Simulation summary

| crystal | symmetry | functional | result |
|---|---|---|---|
| C9H6AuClN3PS3 | P-1 | r²SCAN with spin–orbit coupling | spin splitting of the valence band 0.00 meV; α (VB spin splitting) 0.00 eV Å; SOC-induced conduction-band spin splitting 0.00 meV; SOC-induced spin-splitting parameter α (conduction band) 0.00 eV Å |
| VSbO4 (vanadium antimonate) | Pnna | r²SCAN with spin–orbit coupling | spin splitting of the valence band 0.00 meV; α (VB spin splitting) 0.00 eV Å; SOC-induced conduction-band spin splitting 0.00 meV; SOC-induced spin-splitting parameter α (conduction band) 0.00 eV Å |
| C6H4F3N | P2_12_12_1 | r²SCAN with spin–orbit coupling | spin splitting of the valence band 0.00 meV; SOC-induced conduction-band spin splitting 0.00 meV |
| Ba2K3PaS6 | C2/m | r²SCAN with spin–orbit coupling | spin splitting of the valence band 0.00 meV; α (VB spin splitting) 0.00 eV Å; SOC-induced conduction-band spin splitting 0.00 meV; SOC-induced spin-splitting parameter α (conduction band) 0.00 eV Å |
| CaMgP2Sr | Cmc2_1 | r²SCAN with spin–orbit coupling | spin splitting of the valence band 8 meV; α (VB spin splitting) 0.11 eV Å; SOC-induced conduction-band spin splitting 0.00 meV |
| C10H14Cl4N4Zn | C2/c | r²SCAN with spin–orbit coupling | spin splitting of the valence band 0.00 meV; α (VB spin splitting) 0.00 eV Å; SOC-induced conduction-band spin splitting 0.00 meV; SOC-induced spin-splitting parameter α (conduction band) 0.00 eV Å |
| O8Se2TlY | C2/m | r²SCAN with spin–orbit coupling | spin splitting of the valence band 0.00 meV; α (VB spin splitting) 0.00 eV Å; SOC-induced conduction-band spin splitting 0.00 meV; SOC-induced spin-splitting parameter α (conduction band) 0.00 eV Å |
| Bi4Cu4S9 | Pnma | r²SCAN with spin–orbit coupling | spin splitting of the valence band 0.00 meV; α (VB spin splitting) 0.00 eV Å; SOC-induced conduction-band spin splitting 0.00 meV; SOC-induced spin-splitting parameter α (conduction band) 0.00 eV Å |
| BeCu2GeS4 | I-42m | r²SCAN with spin–orbit coupling | spin splitting of the valence band 0.00 meV; SOC-induced conduction-band spin splitting 0.00 meV |
| Sr4Bi2S | I4/mmm | r²SCAN with spin–orbit coupling | spin splitting of the valence band 0.00 meV; α (VB spin splitting) 0.00 eV Å; SOC-induced conduction-band spin splitting 0.00 meV; SOC-induced spin-splitting parameter α (conduction band) 0.00 eV Å |
| C13H10ClFO3S2 | P-1 | r²SCAN with spin–orbit coupling | spin splitting of the valence band 0.00 meV; α (VB spin splitting) 0.00 eV Å; SOC-induced conduction-band spin splitting 0.00 meV; SOC-induced spin-splitting parameter α (conduction band) 0.00 eV Å |
| C9H12ClN3O3Zn | P-1 | r²SCAN with spin–orbit coupling | spin splitting of the valence band 0.00 meV; α (VB spin splitting) 0.00 eV Å; SOC-induced conduction-band spin splitting 0.00 meV; SOC-induced spin-splitting parameter α (conduction band) 0.00 eV Å |
| CdK2Te2 | Ibam | r²SCAN with spin–orbit coupling | spin splitting of the valence band 0.00 meV; α (VB spin splitting) 0.00 eV Å; SOC-induced conduction-band spin splitting 0.00 meV; SOC-induced spin-splitting parameter α (conduction band) 0.00 eV Å |
| AgBrFRb | P-6m2 | r²SCAN with spin–orbit coupling | spin splitting of the valence band 72 meV; SOC-induced conduction-band spin splitting 0.00 meV |
| BaLa2S4 | Cmcm | r²SCAN with spin–orbit coupling | spin splitting of the valence band 0.00 meV; α (VB spin splitting) 0.00 eV Å; SOC-induced conduction-band spin splitting 0.00 meV; SOC-induced spin-splitting parameter α (conduction band) 0.00 eV Å |
| K2Zr(OH)6 | R-3 | r²SCAN with spin–orbit coupling | spin splitting of the valence band 0.00 meV; α (VB spin splitting) 0.00 eV Å; SOC-induced conduction-band spin splitting 0.00 meV; SOC-induced spin-splitting parameter α (conduction band) 0.00 eV Å |